compound; symmetry; method; result
Ca2NCl (calcium nitride chloride); R-3m, No. 166; r²SCAN; "Ca–N nearest-neighbor distance 2.43 Å; Ca–Cl nearest-neighbor distance 2.95 Å"
Ni3Sn2Sb; P4/mmm, No. 123; PBEsol+DMFT; calculated electronic band gap 0.00 eV